Crystal; Symmetry; Case; measured; Theory; Remark; Result
SrIn2Se4; Fddd; selenium vacancy, 32h site at (0.0, 0.09, 0.5); -; r²SCAN+rVV10 with HSE06 band edges; further charges may be stable; "charge-state transition level (+2/0) referenced to the VBM 1.11 eV; charge-state transition level (+2/0) under the CBM 1.44 eV; acceptor ionization energy (0/-1) 2.35 eV; charge-state transition level (0/-1) under the CBM 0.20 eV"
Sc2RuZn3; R-3m; (01-12) face, terminated by half a layer of Zn over Sc; -; DFT (r2SCAN); -; work function φ 3.67 eV
RbTaSBr4; C2; -; -; r²SCAN+rVV10; -; bulk modulus B0 15 GPa
ScTi3Fe8; R3m; -; -; DFT (r2SCAN); -; density of electronic states at εF 0.54 per eV per atom
CdPbSSe; R3m; -; -; DFT (PBEsol); -; V/N 30.7 Å^3/atom
HfZr2O6; Cm; -; -; MVS; -; theoretical bandgap 4.64 eV
Mg2PdO4; Imma; -; -; DFT (r2SCAN); -; "phonon free energy Fph(50 K) 76 meV per atom; phonon free energy Fph(100 K) 75 meV per atom; phonon free energy Fph(200 K) 70 meV per atom; phonon free energy Fph(298 K) 58 meV per atom; phonon free energy Fph(600 K) -12 meV per atom; phonon free energy Fph(1000 K) -159 meV per atom"
La2Co2Ru; C2/m; -; -; DFT (r2SCAN); -; V/N 22.2 Å^3/atom
Li2TlPO4; I-42m; uniaxially strained by -1.5% along [100], zero transverse strain; -; PET-MAD-S 1.6 (machine-learned potential); -; "E_strain 0.790 meV per atom; axial stress under uniaxial loading (tensile positive) -1.450 GPa"
Cs2RbCo(CN)6; P21/c; (0 1 0) face, terminated by N (out of CN2) over CN (out of CN2), C, Cs, N, C, RbCo, C, N, Cs, C, CN2, CN2 and C, from the bulk band edges; -; DFT (r2SCAN); -; surface IP 7.59 eV
Sc2S2ICl; Pmm2; -; -; r²SCAN+SOC; -; "hole-band spin splitting 0.00 meV; spin splitting of the conduction band 4 meV"
TaNb2C2; Immm; -; -; DFT (r2SCAN); -; "σ_abs/V for a small spherical nanoparticle in water at λ = 400–700 nm 12 μm²/μm³; σ_abs/V for a small spherical nanoparticle in water at λ = 700–1350 nm 4.9 μm²/μm³"
Sc2Pd4CuSn; R-3m; -; -; DFT (r2SCAN); -; density of electronic states at εF 0.42 per eV per atom
C16H16BrF3O2; P21; -; -; r²SCAN+rVV10; -; energy separation between the two highest valence bands 0.04 eV
I-42d AgInS2(103) with an I-42d AgGaS2(103) overlayer; -; -; -; r²SCAN+rVV10 with dielectric-dependent hybrid r²SCAN band edges; not checked against measurements; "valence-band edge of AgGaS2 above that of AgInS2 -0.11 eV; conduction-band edge of AgGaS2 above that of AgInS2 0.78 eV"
Sn4OS3; Pmn21; -; -; r²SCAN+rVV10; -; "average Bader volume per Sn atom 24.2 Å³; average Bader volume per O atom 14.7 Å³; average Bader volume per S atom 29.2 Å³"
DyCu2Ga2; I4/mmm; with the lattice vectors of DyCu2Si2; -; DFT (PBEsol); -; net magnetic moment μ 0.98 μB per atom
NbO(SeO3)F; P21/c; -; -; r²SCAN+rVV10; -; "volumetric mass density 4.33 g/cm^3; energy above the convex hull of competing phases -8 meV per atom; cohesive energy 5.22 eV per atom"
Y2MgS4; Cmc21; -; Y2MgS4 (phase not stated): band gap = 2.38 eV (monoclinic); hybrid DFT (HSE06); -; theoretical bandgap 2.22 eV
Tl3AsSe3; R3m; -; -; DFT (r2SCAN); signs depend on the cell's orientation; "second-harmonic generation coefficient d31 -65.1 pm/V; second-harmonic generation coefficient d33 -45.9 pm/V; second-harmonic generation coefficient d22 -19.4 pm/V"
Cu2Ge3O8; C2/m; T = 600 K; -; DFT (r2SCAN); -; "lattice contribution to the thermal conductivity parallel to a 4.3 W/m·K; κL along b 5.9 W/m·K; κL along c 5.4 W/m·K"
ZnNi2O4; I41/a; at 300 K; -; r²SCAN+U; -; "cubic anharmonic force as a percentage of the harmonic force at classical thermal displacements 15; four-phonon share of heat-carrying phonon scattering in per cent 3; percentage of κ_lat carried by phonon coherences 2"
SiO2–La2O3 glass (96.4 mol% SiO2, 3.6 mol% La2O3); -; -; -; r²SCAN+rVV10; a learned potential made the glass; "gravimetric density 2.483 g/cm^3; Young modulus 65.505 GPa; average cation coordination 4.104; bond length averaged over all bonds 1.695 angstrom; energy of formation ΔEf -3.018 eV per atom"
Ti1.25Sc3.75Ge4; Pnma; random alloy; -; DFT (r2SCAN); The cell didn't keep the structure that is given, since it was strained by 7%, so its values are those of a distorted form; average magnitude of the local Ti spin moment (atomic spheres) 0.43 μ_B